{"formula": "Hf2PtV", "sg": "P4/mmm", "xc": "r2SCAN", "Bader partial charge averaged over Hf sites [e]": 1.11, "Bader partial charge averaged over V sites [e]": -0.22, "Bader partial charge averaged over Pt sites [e]": -2.01}
{"formula": "La2Rh7", "sg": "R-3m", "xc": "r2SCAN", "Bader partial charge averaged over La sites [e]": 1.51, "Bader partial charge averaged over Rh sites [e]": -0.43}
{"formula": "Pd4CuZn5", "sg": "P4/mmm", "xc": "r2SCAN", "Bader partial charge averaged over Pd sites [e]": -0.47, "Bader partial charge averaged over Cu sites [e]": -0.17, "Bader partial charge averaged over Zn sites [e]": 0.41}
{"formula": "Pr2S2Te", "sg": "P-3m1", "xc": "r2SCAN+rVV10", "Bader partial charge averaged over Pr sites [e]": 1.92, "Bader partial charge averaged over Te sites [e]": -1.27, "Bader partial charge averaged over S sites [e]": -1.29}
{"formula": "SrCu2Zn5", "sg": "Immm", "xc": "r2SCAN", "Bader partial charge averaged over Sr sites [e]": 1.36, "Bader partial charge averaged over Cu sites [e]": -0.53, "Bader partial charge averaged over Zn sites [e]": -0.06}
{"formula": "FeSnF4", "sg": "P-1", "xc": "r2SCAN+U", "Bader partial charge averaged over Fe sites [e]": 1.61, "Bader partial charge averaged over Sn sites [e]": 1.63, "Bader partial charge averaged over F sites [e]": -0.81}
{"formula": "BiIrS2", "sg": "R-3m", "xc": "r2SCAN", "Bader partial charge averaged over Bi sites [e]": 0.43, "Bader partial charge averaged over Ir sites [e]": 0.61, "Bader partial charge averaged over S sites [e]": -0.52}
{"formula": "Nb11Ti", "sg": "Cmmm", "xc": "r2SCAN", "Bader partial charge averaged over Ti sites [e]": 0.93, "Bader partial charge averaged over Nb sites [e]": -0.08}